Calculated properties

W5TaAl2 (P-4m2) / WC / mean density of states in a window of roughly ±0.2 eV centred on EF 0.308 states/eV per atom
Au(001) on MgSiN2(010) (β-NaFeO2 structure) / r²SCAN+rVV10 / vertical distance across the interface 2.08 Å
Ag2CdSiSTe3 (P1) / PBE0 / theoretical E_gap 1.66 eV
C8H14N4O (P-1) / r²SCAN+rVV10 / second-order elastic constant C11 22.8 GPa / second-order elastic constant C12 6.7 GPa / second-order elastic constant C13 7.9 GPa / second-order elastic constant C22 39.6 GPa / second-order elastic constant C23 6.9 GPa / second-order elastic constant C33 15.4 GPa
La2IrGa7 (P-4m2) / DFT (r2SCAN) / density of states at the Fermi level with spin-orbit coupling 0.38 per eV per atom
BaCaO2 (Pnma) / DFT (r2SCAN) / optical dielectric constant 3.79 / ε_ion 13.4 / index of refraction 1.95 / birefringence 0.037 / below-bandgap Fresnel reflectance 0.103 / clamped-ion polarisability 8.10 Å³ per formula unit
NiTi2Te5 (C2/m) / r²SCAN+rVV10 / V/N 26.5 Å3/atom
Ba2ZrVO6 (I4/mmm) / r²SCAN+U / bulk modulus B0 166 GPa